Simulation summary

Crystal; Symmetry; Case; Theory; Remark; Highest zone-center phonon [cm-1]
rock-salt titanium(III) nitride; Fm-3m; -3.6% strain along [110], no Poisson relaxation; GFN1-xTB (tight binding); without LO-TO splitting; 337
SrZn2N2; P-3m1; -; PBEsol; without LO-TO splitting; 459